PET-MAD, harmonic, on a structure that the potential relaxed and DFT didn't run on HfSi6 (Cmcm, no. 63) finished: frequency of the softest zone-centre optic mode with a machine-learning interatomic potential (negative when imaginary) = 45 cm^-1, ML-potential frequency of the top Gamma-point phonon excluding the LO shift = 525 cm^-1, lowest phonon frequency at cell-doubling wavevectors from a machine-learning potential (negative if imaginary) = 23 cm^-1, frequency of the most unstable phonon mode with a machine-learned interatomic potential (negative, or 0 if all modes are stable) = 0 cm^-1, MLIP maximum phonon frequency = 525 cm^-1, average vibrational frequency calculated with a machine-learned force field = 292 cm^-1
a learned potential, harmonic, on a structure that the potential relaxed and DFT didn't run on Be4Sn5As4 (F-43m, no. 216) finished: frequency of the softest zone-centre optic mode with a machine-learning interatomic potential (negative when imaginary) = 17 cm^-1, ML-potential frequency of the top Gamma-point phonon excluding the LO shift = 672 cm^-1, lowest phonon frequency at cell-doubling wavevectors from a machine-learning potential (negative if imaginary) = 5 cm^-1, frequency of the most unstable phonon mode with a machine-learned interatomic potential (negative, or 0 if all modes are stable) = 0 cm^-1, MLIP maximum phonon frequency = 680 cm^-1, average vibrational frequency calculated with a machine-learned force field = 201 cm^-1
a learned potential, harmonic, on a structure that the potential relaxed and DFT didn't run on BaNi2Si2 (I4/mmm, no. 139) finished: frequency of the softest zone-centre optic mode with a machine-learning interatomic potential (negative when imaginary) = 71 cm^-1, ML-potential frequency of the top Gamma-point phonon excluding the LO shift = 364 cm^-1, lowest phonon frequency at cell-doubling wavevectors from a machine-learning potential (negative if imaginary) = -42 cm^-1, frequency of the most unstable phonon mode with a machine-learned interatomic potential (negative, or 0 if all modes are stable) = -42 cm^-1, MLIP maximum phonon frequency = 364 cm^-1
a learned potential, harmonic, on a structure that the potential relaxed and DFT didn't run on Zr2Nb5Pb (P4/mmm, no. 123) finished: frequency of the softest zone-centre optic mode with a machine-learning interatomic potential (negative when imaginary) = 45 cm^-1, ML-potential frequency of the top Gamma-point phonon excluding the LO shift = 206 cm^-1, lowest phonon frequency at cell-doubling wavevectors from a machine-learning potential (negative if imaginary) = 14 cm^-1, frequency of the most unstable phonon mode with a machine-learned interatomic potential (negative, or 0 if all modes are stable) = 0 cm^-1, MLIP maximum phonon frequency = 211 cm^-1, average vibrational frequency calculated with a machine-learned force field = 140 cm^-1
a learned potential, harmonic, on a structure that the potential relaxed and DFT didn't run on BaInO (Pmma, no. 51) finished: frequency of the softest zone-centre optic mode with a machine-learning interatomic potential (negative when imaginary) = 31 cm^-1, ML-potential frequency of the top Gamma-point phonon excluding the LO shift = 382 cm^-1, lowest phonon frequency at cell-doubling wavevectors from a machine-learning potential (negative if imaginary) = 13 cm^-1, frequency of the most unstable phonon mode with a machine-learned interatomic potential (negative, or 0 if all modes are stable) = 0 cm^-1, MLIP maximum phonon frequency = 390 cm^-1, average vibrational frequency calculated with a machine-learned force field = 137 cm^-1